At the PET-OMAD-S (machine-learned potential) level, tetragonal Sr6CN2Te [P4/mmm] shows a cell volume V of 250.6 Å³ and a number of formula units Z of 1.
According to PET-OMat-S (machine-learned potential), orthorhombic ordered VSn0.5Si0.5H [Pmm2] has a cell volume V (6 atoms) of 68.20 Å³.
According to r2SCAN, rhombohedral molybdenum mononitride (MoN) [R-3m] has a volume of the conventional unit cell (hexagonal axes, Z = 15) of 300.0 Å³ and a volume per atom of 10.00 Å³.
At the r2SCAN level, Ti3Fe4Al [I4/mmm] shows a unit-cell volume (Z = 2) of 197.1 Å³.